DFT results

When bixbyite diindium trioxide is calculated with r2SCAN, the volume of the conventional unit cell (80 atoms) is 1048 Å³ and the volume per atom is 13.10 Å³.

We ran r2SCAN on K2NaRhF6 (space group Fm-3m) and found that its volume of the conventional unit cell is 578.0 Å³ and its number of formula units Z is 4.

We ran r2SCAN on KFeSe2 (space group No. 119) and found that its volume of the unit cell (Z = 2) is 206.3 Å³ and its volume per atom is 25.79 Å³.

When ScBi2Te4 (space group R-3m) is calculated with r2SCAN+rVV10, the unit cell volume (hexagonal axes) is 674.8 Å³, the number of atoms in the cell is 21 and the volume per atom is 32.13 Å³.

We ran r2SCAN on Er4Co3Ga16 (space group No. 123) and found that its conventional cell volume is 385.9 Å³, its number of formula units Z is 1 and its volume per atom is 16.78 Å³.

When Ir2PdGe (space group No. 26) is calculated with r2SCAN, the unit cell volume is 1183 Å³ and the number of atoms in the cell is 80.

When MnP-type platinum monosilicide is calculated with MACE-MPA-0 (machine-learned potential), the unit cell volume is 121.4 Å³ and the number of atoms in the cell is 8.

When CdSnF6 (space group P42/n) is calculated with r2SCAN+rVV10, the unit-cell volume is 494.7 Å³ and the number of formula units Z is 4.

When Ca2GeAsCl5 (space group No. 156) is calculated with r2SCAN+rVV10, the volume of the conventional unit cell (Z = 1) is 243.7 Å³ and the volume per atom is 27.08 Å³.

We ran PBEsol on LaNbO4 (lanthanum orthoniobate) (space group No. 31) and found that its cell volume is 183.3 Å³ and its number of formula units Z is 2.

When InSnBi (space group No. 70) is calculated with PBEsol, the unit cell volume is 1376 Å³, the number of atoms in the cell is 48 and the volume per atom is 28.68 Å³.

We ran r2SCAN on CrVNbN3 (space group No. 107) (remark: doubtful) and found that its volume of the unit cell (Z = 2) is 116.3 Å³.

When Mg3SnSe4 (space group No. 121) is calculated with r2SCAN, the cell volume (Z = 2) is 463.4 Å³.

We ran r2SCAN+rVV10 on Tl5Ag4Te4 (space group No. 87) and found that its unit cell volume is 736.1 Å³ and its number of formula units Z is 2.

We ran r2SCAN on Y2BeAlBO7 (space group No. 4) and found that its cell volume V (24 atoms) is 252.0 Å³.

When zincblende aluminum monophosphide (space group No. 216) is calculated with GFN1-xTB (tight binding), the cell volume V (8 atoms) is 172.0 Å³ and the volume per atom is 21.50 Å³.